We ran DFT (r2SCAN) on a tetragonal Al8Cu4Tb(1 0 1) slab [I4/mmm, #139] (top layer Al, then Cu2Al2 and, on the other side, top layer Al, then TbCu2Al2) and found that its mean surface energy is 1.25 J/m² and its mean tensile surface stress averaged over directions is 1.8 N/m. We ran DFT (r2SCAN) on a L21 GeNi2Zn(1 1 1) slab (top layer Zn, then Ni and, on the other side, top layer Ni, then Ge) and found that its mean surface energy is 1.45 J/m² and its mean tensile surface stress averaged over directions is 2.8 N/m.